{"compound": "Cs1 K1 Sb2 Zn2", "space_group": "#164", "method": "DFT-PBEsol", "volume of the conventional unit cell [Å³]": 197.2, "number of formula units Z": 1}
{"compound": "Ca1 Co1 O3", "space_group": "#62", "method": "DFT-r2SCAN", "volume of the conventional unit cell [Å³]": 200.2, "number of atoms in the cell": 20}